{"compound": "Cs4Ca4AsPSb2", "space_group": "Aem2", "system": "at a pressure of 4.5 GPa", "method": "DFT-PBEsol", "mean atomic volume [A^3/atom]": 32.8}
{"compound": "AgGaSnSe4", "space_group": "I-4", "method": "r2SCAN+rVV10", "principal EFG component V_zz at the Ag site [×10²¹ V/m²]": 2.53, "η of the EFG at Ag": 0.00, "principal EFG component V_zz at the Ga site [×10²¹ V/m²]": -0.78, "η of the EFG at Ga": 0.00, "magnitude of the Ga quadrupole coupling constant [MHz]": 3.24, "Ga NQR frequency ν_NQR (highest line) [MHz]": 1.62}
{"compound": "BiGaTeO6", "space_group": "P312", "system": "Te-site vacancy, defect formation energy minimized over growth conditions", "method": "r2SCAN with HSE06 band edges", "E_form at the VBM (q = -5) [eV]": 14.88, "E_form at the VBM (q = -6) [eV]": 16.22}
{"compound": "α-SnSe", "space_group": "Pnma", "system": "+6.75% shear strain between [010] and [100]", "method": "r2SCAN+rVV10", "lowest ω_opt(Γ) (< 0 if imaginary) [cm⁻¹]": 28.95}
{"compound": "KC3O5N4H", "space_group": "P-1", "method": "DFT-r2SCAN", "maximum phonon wavenumber [cm⁻¹]": 3247, "highest zone-center longitudinal optical phonon frequency [cm⁻¹]": 3247, "centroid of the phonon DOS [cm⁻¹]": 720, "Debye temperature θ_D from the average phonon frequency [K]": 1382, "width of the largest phonon bandgap [cm⁻¹]": 1668, "zero-point vibrational energy [meV atom⁻¹]": 133.9}
{"compound": "Pt3Bi4Te2", "space_group": "P31m", "method": "r2SCAN+SOC", "DOS near E_F (about ±0.4 eV) [states/eV per atom]": 0.394}
{"compound": "FeMo2Mn", "space_group": "F-43m", "method": "DFT-HSE06", "DOS near E_F (about ±0.2 eV) [states/eV per atom]": 0.702, "spin polarisation in the vicinity of the Fermi level [%]": -57.42, "largest atomic spin magnetic moment [μ_B]": 4.019}
{"compound": "AgCd2AlTe4", "space_group": "I-42m", "method": "HSE06 + spin-orbit coupling", "undoped conductivity σ divided by scattering time τ at 900 K [×10¹⁸ per Ω m s]": 0.00019}